{"formula": "C6H8IN3O2", "sg": "P-1", "xc": "r2SCAN+rVV10", "cell volume V (40 atoms) [Å³]": 420.8}
{"formula": "hexagonal ScKPo2", "sg": "No. 194", "xc": "r²SCAN", "cell volume V [Å³]": 282.0, "number of formula units Z": 2}
{"formula": "orthorhombic In3TiZr2", "sg": "No. 65", "xc": "r²SCAN", "cell volume V [Å³]": 253.3, "number of atoms in the cell": 12}
{"formula": "monoclinic GeSi2N4", "sg": "No. 6", "xc": "PET-OMat-S+D3(BJ) (machine-learned potential)", "cell volume V [Å³]": 155.2, "number of atoms in the cell": 14, "volume per atom [Å³]": 11.08}